Computed values

Crystal, Space group, Theory, Bulk modulus B [GPa]
Hf3Cu4Si2, P-62m, DFT (PBEsol), 163
BaLa2CoS5, I4/mcm, r2SCAN meta-GGA, 63